Calculated properties

[r2SCAN+rVV10 and r2SCAN] Cd2TeSe (P3m1): maximum squared thickness-shear coupling factor = 1.9 %, largest thin-film piezoelectric coefficient e31,f = 0.23 C/m², maximum energy harvesting figure of merit = 0.6 GPa
[r2SCAN] Sc4Ti3O12 (P1): maximum squared thickness-shear coupling factor = 7.8 %, largest thin-film piezoelectric coefficient e31,f = 1.56 C/m², maximum energy harvesting figure of merit = 8.1 GPa
[r2SCAN] TlNO2 (P3121): maximum squared thickness-shear coupling factor = 1.3 %, largest thin-film piezoelectric coefficient e31,f = 0.24 C/m², maximum energy harvesting figure of merit = 0.34 GPa
[r2SCAN] HoAgSe2 (P212121): maximum squared thickness-shear coupling factor = 0.2 %, largest thin-film piezoelectric coefficient e31,f = 0.12 C/m², maximum energy harvesting figure of merit = 0.1 GPa